Crystal & Space group & Functional & ΔHf [eV/atom] \\
\hline
Mg27Se26S & Fm-3m, no. 225 & r²SCANh & -1.5 \\